[r2SCAN] NdBeSiBN4 (P31c): volume = 11 Å³ per atom
[MACE-MPA-0 (machine-learned potential)] rock-salt ZnSe (remark: doubtful: it includes the strain energy of another functional's geometry): energy relative to the R-3m structure = 172.3 meV/atom
[r2SCAN] Gd(TeO3)Br (Pnma, No. 62): magnetic moment = 0.0 μB per atom
[r2SCAN] Ti2Nb3Mo4(10-13) slab (P-3m1, No. 164): surface energy = 2.5 J/m²
[HSE06] KPb2Cl5 (P21/c, No. 14): calculated least direct gap = 4.73 eV, calculated band gap with spin-orbit coupling = 3.97 eV, calculated least direct gap with spin-orbit coupling = 4.06 eV; vs expt.: band gap = 4.79 eV (monoclinic)
[r2SCAN] Y3Pd4 (R-3, No. 148): volume = 21 Å³ per atom
[r2SCAN+rVV10] delafossite PtCoO2(0001) on tetragonal SnO2(101): shortest distance across = 1.98 Å, interface dipole = -1.81 eV
[r2SCAN] Ti2P(11-20) slab (P-62m, No. 189), terminated by 2 Ti, with 3 P beneath: work function = 3.2 eV
[rVV10] MoI2 (Cmce): formation energy = -0.3 eV per atom; vs expt.: formation enthalpy = -105 kJ/mol, or -0.363 eV/atom
[r2SCAN] TaPd3Pt4 (I4/mmm): mean Bader basin volume (Ta) = 11.6 Å³, mean Bader basin volume (Pd) = 14.5 Å³, mean Bader basin volume (Pt) = 16.9 Å³
[r2SCAN] La3O4At (P4/mmm, No. 123): calculated band gap = 3.4 eV
[r2SCAN+rVV10 with HSE06 band edges] CuCdAlTe3 (Cm, No. 8), Si-for-Al substitution (remark: further charges may be stable): zero phonon line (hole capture at charge -1) = 0.93 eV, relaxation energy (hole capture at charge -1) = 0.49 eV, emission peak if radiative (hole capture at charge -1) = 0.44 eV, emission width at 300 K (hole capture at charge -1) = 0.38 eV